Computed values

HSE06 + SOC run on Ba3Sc2F12 [P4/mbm], electrons (remark: The electrons are so heavy that they may hop rather than move in bands, which the calculation assumes) finished: S (600 K, doping 1e+18 cm⁻³) = -779 μV/K, S (600 K, doping 1e+19 cm⁻³) = -580 μV/K, S (600 K, doping 1e+20 cm⁻³) = -383 μV/K, S (600 K, doping 1e+21 cm⁻³) = -190 μV/K
HSE06 + SOC run on Ga₃AsTe₂Se [#8], hole carriers finished: S (600 K, doping 1e+18 cm⁻³) = 543 μV/K, S (600 K, doping 1e+19 cm⁻³) = 348 μV/K, S (600 K, doping 1e+20 cm⁻³) = 177 μV/K, S (600 K, doping 1e+21 cm⁻³) = 69 μV/K